Computed values

Q: What does r²SCAN give for the 119Sn Mössbauer parameters of ScRu4Sn6 (I-42m)?
A: The average Mössbauer isomer shift (IS) referenced to CaSnO3 or SnO2 is 1.88 mm/s.